First-principles data

UPtGa (No. 189) by DFT-r2SCAN -> U 6d electron count per atom (filled states) 2.7, barycentre of the filled part of the U 6d band referenced to the Fermi energy -3.21 eV, U 5f electron count per atom (filled states) 3.0, barycentre of the filled part of the U 5f band referenced to the Fermi energy -0.74 eV, Pt 5d electron count per atom (filled states) 8.7, barycentre of the filled part of the Pt 5d band referenced to the Fermi energy -4.23 eV